DFT results

We ran HSE on the Ge 3d5/2 core level of SrLi₂GeS₄ (I-42m, No. 121) and found that its BE relative to the VBM is 28.99 eV.

When vuagnatite (CaAlSiO₅H) is calculated with r²SCAN, the highest phonon frequency ω_max is 2796 cm⁻¹, the frequency of the uppermost LO branch as q → 0 is 2796 cm⁻¹, the average phonon frequency is 604 cm⁻¹, the Debye temperature from the mean phonon frequency is 1160 K, the largest frequency gap in the phonon band structure is 1415 cm⁻¹ and the zero-point energy correction is 112.4 meV atom⁻¹.

When MoZr₄C₅ (R-3m, No. 166) is calculated with r²SCAN, the CIELAB lightness is 70, the a* is 2, the CIE b* is 1 and the CIELAB chroma is 2.

When In₇Ag₅Sr (Imm2, No. 44) is calculated with r²SCAN, the DOS at the Fermi level is 0.29 per eV per atom.

We ran r²SCAN on a (100)-oriented surface of Al₃Ru₄Ti (I4/mmm, No. 139) (terminated by Al3Ru4Ti over Al3Ru4Ti) and found that its vacuum work function is 4.73 eV.

We ran r²SCAN+SOC on AuAgLaSi₂ (F222, No. 22) and found that its DOS near E_F (about ±0.4 eV) is 0.247 states/eV per atom and its formation energy referenced to the I4/mmm phases of LaAg₂Si₂ and LaAu₂Si₂ is -15.16 meV atom⁻¹.

When PdYBa₂O₆ (Fm-3m, No. 225) is calculated with r²SCAN, the plasma energy ħω_p is 1.40 eV, the Fermi velocity v_F (rms) is 1.46 ×10⁵ m/s, the bulk resistivity × electron mean free path is 38.2 ×10⁻¹⁶ Ω m² and the degree of spin polarization of the current is -100 %.

We ran r²SCAN on PtNiFeTi (Pmmm, No. 47) and found that its electric field gradient V_zz at Ti is -1.02 ×10²¹ V/m², its electric field gradient asymmetry η at the titanium nucleus is 0.32, its magnitude of C_Q(Ti) is 6.12 MHz, its highest NQR transition frequency for Ti is 1.30 MHz, its electric field gradient V_zz at Fe is 3.93 ×10²¹ V/m² and its electric field gradient asymmetry η at the iron nucleus is 0.61.

We ran r²SCAN on PdRhSe4 (P2/m) and found that its transition temperature T_c calculated with μ* set to 0.10 is 0.00 K and its transition temperature T_c calculated with μ* set to 0.16 is 0.00 K.

When zinc-blende InP (F-43m) is calculated with r²SCAN+rVV10, the volumetric mass density is 4.75 g/cm^3, the signed distance to the hull of all other phases (positive above) is -251 meV atom⁻¹ and the atomization energy per atom is 3.45 eV atom⁻¹. Experiment gives it a density of 4.8 g/cm³ (zincblende) and a cohesive energy of 158.6 kcal/mol, or 3.439 eV per atom.

When ZrHf (P-6m2, No. 187) is calculated with r²SCAN, the E_form is 0.01 eV atom⁻¹.

We ran r²SCAN on HfAu4Zn2 (R-3m) and found that its CIELAB lightness is 83, its a* is 0.00, its CIE b* is 3 and its CIELAB chroma is 3.

When the InGaSb₂(100) (P-4m2) [zincblende (110)]/AgAlTe₂(110) (I-42d) interface, fit 4 is calculated with r²SCAN+rVV10 with HSE06 band edges (remark: this method missed its lab check), the barrier height for holes going from InGaSb₂ to AgAlTe₂ is 0.97 eV and the barrier height for electrons going from AgAlTe₂ to InGaSb₂ is -0.88 eV.

We ran r²SCAN+rVV10 on Pm₂GeI₂ (P-3m1, No. 164) and found that its conduction-band effective mass is 0.29 m_e.

We ran r²SCAN+U+rVV10 on Co₂ZnCl₆ (C2/c, No. 15) and found that its electric field gradient V_zz at Zn is 2.01 ×10²¹ V/m², its electric field gradient asymmetry η at the zinc nucleus is 0.41, its magnitude of C_Q(Zn) is 5.93 MHz, its highest NQR transition frequency for Zn is 1.72 MHz, its electric field gradient V_zz at Co is 4.21 ×10²¹ V/m² and its electric field gradient asymmetry η at the cobalt nucleus is 0.18.

We ran r²SCAN+U+rVV10 shifted to the HSE06 gap on Fe₅Te₆O₁₈Cl₂ (P1, No. 1) and found that its n (λ = 589 nm, E at 18° to c) is 2.32, its index of refraction at 41° to the b-axis for a wavelength of 589 nm is 2.38 and its index of refraction at 13° to the a-axis for a wavelength of 589 nm is 2.49.